Simulation summary

compound & symmetry & system & theory & remark & γ$_{surf}$ [J m⁻²] \\
\hline
M-LiTa$_3$O$_8$(22-1) slab & - & top layer O, then O, 2 O, O, O and LiTa$_3$ & r2SCAN meta-GGA & - & 1.04 \\
Ag$_8$Cd$_3$ZrGe$_4$Te$_{12}$Se$_4$(20-1) slab & Cm & - & r2SCAN+rVV10 & - & 0.31 \\
AuScS$_2$(01-12) slab & R-3m & - & r2SCAN meta-GGA & - & 0.44 \\
Y4ThN5 & I4/m & (310) surface & r2SCAN meta-GGA & - & 1.13 \\
Rb$_2$NaZrOF$_5$(100) slab & I4mm & thickness t = 9.2 Å & r2SCAN meta-GGA & - & 0.40 \\
monoclinic In$_2$Ge$_2$O$_7$(111) slab & - & - & r2SCAN meta-GGA & - & 1.06 \\
Dy$_5$Zn$_3$(114) slab & I4/mcm & - & r2SCAN meta-GGA & - & 1.16 \\
Ti$_2$V$_3$Si$_4$(010) slab & P2$_1$/c & thickness t = 12.8 Å & HISS & doubtful: it includes the strain energy of another functional's geometry & 2.77 \\
BaGaH$_5$(111) slab & Pmn2$_1$ & - & r2SCAN meta-GGA & - & 0.32 \\
Ti$_7$Sn$_3$H$_2$(010) slab & Cmmm & - & r2SCAN meta-GGA & - & 0.99 \\
Ti$_3$P(110) slab & P4$_2$/n & - & r2SCAN meta-GGA & - & 2.01 \\
Heusler Ni$_2$ZrIn(111) slab & - & top layer half a layer of In, then Ni & r2SCAN meta-GGA & - & 1.89 \\
Ba$_{16}$Cu$_{32}$O$_{31}$S(010) slab & Imm2 & - & r2SCAN meta-GGA & - & 0.91 \\
WGe2 & Pnma & (001) surface & r2SCAN meta-GGA & - & 1.88 \\
Ti$_4$MnIn$_2$Ga(120) slab & Pmmm & - & r2SCAN meta-GGA & - & 1.64 \\
NbIBr$_3$(031) slab & Immm & - & r2SCAN+rVV10 & - & 0.14 \\